| compound | symmetry | case | method | remark | result |
|---|---|---|---|---|---|
| BeSeO3·H2O | P2_12_12_1, No. 19 | S atom occupying an O lattice site, site 4a at 0.21 0.83 0.88 | DD-RSH-CAM | - | (+/2+) level relative to the valence band maximum 2.08 eV; (+/2+) level's depth below the conduction band minimum 6.82 eV; (0/+) level relative to the valence band maximum 2.31 eV; (0/+) level's depth below the conduction band minimum 6.59 eV; (-/0) level relative to the valence band maximum 7.02 eV; (-/0) level's depth below the conduction band minimum 1.87 eV |
| GaP | - | diffusion of interstitial O, neutral charge state | r²SCAN | - | three-dimensional diffusion barrier 2.33 eV |
| SnGeO3 | P21/c | - | B3LYP | - | calculated max. energy gap near E_F 3.296 eV; calculated HOMO-LUMO gap 3.296 eV |
| TiNaSe2 | R-3m, No. 166 | - | r²SCAN | - | calculated band-gap energy 0.0 eV |
| V2CrRbO7 | P2/c, No. 13 | at 600 K | r2SCAN+U | - | phonon thermal conductivity in the a direction inside one 100 nm grain 0.79 W m⁻¹ K⁻¹; lattice thermal conductivity κ_L of an individual 100 nm crystallite along the b axis 2.2 W m⁻¹ K⁻¹; lattice contribution to the thermal conductivity along c within one grain of size 100 nm 2.8 W m⁻¹ K⁻¹ |
| Sr3RhTi2O9 | P-3m1 | - | r²SCAN | - | net magnetization 0.1 Bohr magnetons per atom |
| CsAlC2S6 | R-3 | - | PBEsol | - | calculated band-gap energy 1.0 eV |
| GaScZnO4 | Imma, No. 74 | - | r²SCAN | - | Zn 3d electron count per atom (filled states) 9.9; VBM-referenced center of mass of the occupied Zn 3d partial DOS -4.01 eV; Sc 3d electron count per atom (filled states) 1.2; VBM-referenced center of mass of the occupied Sc 3d partial DOS -2.59 eV; Ga 4s electron count per atom (filled states) 0.5; VBM-referenced center of mass of the occupied Ga 4s partial DOS -5.37 eV |
| ordered Hg0.5Cd0.5O | R-3m, No. 166 | - | r²SCAN | - | calculated band-gap energy 0.9 eV |
| alpha-PbO2-type MgF2 | - | F self-interstitial, in the growth that favours it most | r2SCAN with HSE06 band edges | - | formation energy (charge +1, Fermi level at VBM) 1.58 eV; formation energy (charge 0, Fermi level at VBM) 2.85 eV; formation energy (charge -1, Fermi level at VBM) 5.98 eV |
| Ir4ZrSi2 | Pnma, No. 62 | - | r²SCAN | - | bare plasma frequency ω_pl 2.21 eV; rms electron group velocity at E_F 2.35 ×10⁵ m/s; figure of merit ρ_0λ 27.5 ×10⁻¹⁶ Ω m²; lowest Drude plasma frequency 1.58 eV; maximum plasma frequency 2.46 eV; electrical resistivity times electron mean free path (ρ·λ) for transport along the best axis 20.7 ×10⁻¹⁶ Ω m² |
| ScOBr | Pmmn, No. 59 | two-dimensional crystal, 2 layers | r2SCAN+D3(BJ)-ATM | - | conduction-band effective mass 1.10 m_0 |
| Cu2LiF4 | P2_1/m, No. 11 | - | r²SCAN | - | DOS effective mass m_d* of the conduction band 16 m_0; effective DOS N_c (T = 300 K) 1.7e+21 per cm³; E(next same-spin CB) − E(lowest CB) 1.15 eV; hole eff. mass 26 m_0; hole DOS mass m_dh 26 m_0; effective density of states at the valence band edge at room temperature 3.3e+21 per cm³ |
| Cu2AgTeSe4 | I-42m, No. 121 | - | r2SCAN+rVV10 | - | reflectance at 450 nm 35 %; reflectance at 550 nm 44 %; reflectance at 633 nm 46 %; reflectance at 650 nm 46 % |
| Rb5H3Cl2 | C2/m, No. 12 | (010) slab, 6.5 Å film | r2SCAN+D4 | doubtful: the cells may differ in a second way, such as a distortion that only some of them made, so their differences needn't come from the stated change | surface IP 3.6 eV |
| ScGaMgSe2STe | P1, No. 1 | - | PET-MAD-S 1.6 (machine-learned potential) | - | formation energy per atom -1.2 eV/atom |
| Fr2AcAgCl6 | Fm-3m | - | r2SCAN+rVV10 shifted to the HSE06 gap | - | E_onset (direct absorption, α = 10/μm) 6.09 eV; α_dir(589 nm) 0.00 per μm; theoretical maximum power conversion efficiency of a 0.5 μm thick solar cell from direct absorption 0.0 % |
| Ni2Th2Te | C2/m, No. 12 | - | r²SCAN | - | volume-specific absorption cross-section σ_abs/V of a small sphere in H₂O (400–700 nm) 11 μm²/μm³; volume-specific absorption cross-section σ_abs/V of a small sphere in H₂O (700–1350 nm) 6.7 μm²/μm³ |
| Zr2Sn3Se10 | C2/m | +1.6% uniaxial strain along [010] | r2SCAN+D3(BJ) | - | longest Zr–X distance (X = first-shell neighbor) 2.767 Å; average transverse strain -0.413 % |
| C13H22N2O | P-1, No. 2 | - | r2SCAN+rVV10 | - | elastic modulus c45 0.7 GPa; elastic modulus c46 1.1 GPa; elastic modulus c56 0.7 GPa |
| MgLa2GeO6 | R-3, No. 148 | Zr atom occupying a La lattice site | r2SCAN with HSE06 band edges | - | (3-/2-) level relative to the valence band maximum 5.64 eV |
| Bi4BaO6Br2 | I4/mmm, No. 139 | - | r²SCAN | doubtful: it includes the strain energy of another functional's geometry | formation energy per atom -1.5 eV/atom |
| SnNiYb | Pnma, No. 62 | - | r²SCAN | - | CIELAB lightness 75; CIE a* 1; b* value 4; chroma (C*_ab) 4 |
| AlHg2CuTe4 | Pmn2_1, No. 31 | at 300 K | r2SCAN+rVV10 | - | cutoff frequency for 50% of the phonon heat transport in 100 nm grains 30 cm-1; cutoff frequency for 90% of the phonon heat transport in 100 nm grains 82 cm-1 |
| BaN3Br | P2_1/m, No. 11 | - | r²SCAN | - | magnitude of the Br quadrupole coupling constant 32.1 MHz; Br NQR frequency ν_NQR (highest line) 16.7 MHz |
| cubic HgF2 | - | - | r²SCAN | doubtful: two programs disagree under PBEsol | Grüneisen γ(300 K) 2.283 |
| TiNi2O4 | Fd-3m, No. 227 | - | r2SCAN+U | - | 1D u_rms(Ni) at 298 K 0.064 Å; 1D u_rms(Ti) at 298 K 0.059 Å; 1D u_rms(O) at 298 K 0.074 Å |
| YAG (Al5Y3O12) | Ia-3d, No. 230 | Y vacancy | r2SCAN with HSE06 band edges | - | (3-/2-) level relative to the valence band maximum 2.73 eV; (3-/2-) level's depth below the conduction band minimum 3.53 eV |
| MgZrN2 | I41/amd | (101) surface, 8.0 Å film | PBEsol | - | calculated direct gap E_g,dir 1.604 eV |
| Ba2Ca(BO3)2 | C2/m | at 300 K | r²SCAN | - | phonon frequency below which 50% of the heat is carried 51 cm-1; phonon frequency below which 90% of the heat is carried 229 cm-1 |
| ordered BeGeAs1.5P0.5 | C2, No. 5 | (11-1) slab, terminated by P over BeGe, from the bulk band edges | HSE06 | - | surface IP 5.5 eV |
| double perovskite MoCaSr2O6 | - | Mo antisite on the Ca site | r2SCAN with HSE06 band edges | further charges may be stable | unpaired-electron count n_unp at a net charge of +4 0.00; unpaired-electron count n_unp at a net charge of +3 1 |